First-principles data

Calculations on silicon at the oxygen position in amorphous Hf33.33O66.67 (at.%) (site average) with DFT-HSE06 (remark: this method failed its lab check; a learned potential made the glass) yield a U_eff (q = +1) of -0.35 eV, a U_eff (q = 0) of 0.91 eV and a U_eff (q = -1) of -0.20 eV.